DFT results

At the r²SCAN level, Y<sub>3</sub>Ca<sub>3</sub>Si<sub>4</sub> (#38) shows a C<sub>11</sub> of 97.6 GPa, a C<sub>12</sub> of 41.8 GPa, a C<sub>13</sub> of 33.1 GPa, a C<sub>22</sub> of 138 GPa, a C<sub>23</sub> of 22.8 GPa and a C<sub>33</sub> of 133 GPa.

At the r²SCAN level, Y<sub>2</sub>Te<sub>5</sub>O<sub>13</sub> (#2) shows a r²SCAN energy gap without spin-orbit interaction of 3.43 eV.

According to r²SCAN, InZn<sub>8</sub> (#139) has a free-carrier plasma frequency of 10.92 eV, a square root of the mean-square Fermi velocity of 15.6 ×10⁵ m/s, a resistivity–mean free path product (ρλ) of 6.69 ×10⁻¹⁶ Ω m², an ω<sub>p</sub>,min of 10.83 eV, a largest principal plasma frequency of 11.09 eV and a resistivity × MFP along the best axis of 6.53 ×10⁻¹⁶ Ω m².

At the r²SCAN-L level, PtMoS<sub>3</sub>Te (#156) (remark: doubtful: it includes the strain energy of another functional's geometry) shows a ΔE<sub>f</sub> of -0.4 eV/atom.

At the r²SCAN+rVV10 level, C<sub>6</sub>H<sub>9</sub>ClN<sub>4</sub>O<sub>5</sub> (#2) shows a N 2p PDOS per atom integrated over occupied states of 3.3, a N 2p-band center vs. VBM (occupied states) of -6.16 eV, a Cl 3p PDOS per atom integrated over occupied states of 1.4 and a Cl 3p-band center vs. VBM (occupied states) of -8.93 eV.

According to r²SCAN, Sn<sub>4</sub>Rh<sub>2</sub>Y (#62) has a ΔE<sub>f</sub> of -0.6 eV/atom.

According to r²SCAN with HSE06 band edges, a native oxygen interstitial in MgSrB<sub>2</sub>O<sub>5</sub> (#14) (remark: further charges may be stable) has an emission bandwidth at 300 K for electron capture by a center of charge -1 of 0.99 eV.

According to r²SCAN, CoSc<sub>2</sub>Ge<sub>2</sub> (#12) has a C<sub>11</sub> of 200 GPa, a C<sub>12</sub> of 77.4 GPa, a C<sub>13</sub> of 55.6 GPa, a C<sub>22</sub> of 202 GPa, a C<sub>23</sub> of 61.1 GPa and a C<sub>33</sub> of 213 GPa.

According to r²SCAN+rVV10, the (001) surface of Hg3BeSe4 (I-42m) has a surface ionization potential of 5.5 eV.

According to r²SCAN+rVV10, P4/nmm ZrSiSe(001) on I23 Bi12SiO20(100) has a d<sub>min</sub> (film–substrate) of 2.23 Å and a dipole potential step across the interface of 0.70 eV.

At the r²SCAN+rVV10 level, the P4/mmm NbIr(101)/P4<sub>1</sub>2<sub>1</sub>2 silica(101) interface shows a d<sub>min</sub> (film–substrate) of 2.05 Å and a dipole potential step across the interface of -2.20 eV.

According to r²SCAN, Sn<sub>5</sub>Pt<sub>2</sub> (#166) has a shortest Pt–Sn bond length of 2.75 Å.